Computed values

trigonal HfSSe (space group P3m1) / LDA / volume of the unit cell: 65.69 Å³ / number of formula units Z: 1
monoclinic Ge4SSe3 (space group Pm) / rev-vdW-DF2 / volume of the unit cell: 183.6 Å³ / number of atoms in the cell: 8
monoclinic K2InCoO4 (space group Cm) / r²SCAN / volume of the unit cell (Z = 2): 294.6 Å³
orthorhombic Ba4P2S (space group Cmce) / HSE06 / volume of the unit cell (28 atoms): 1078 Å³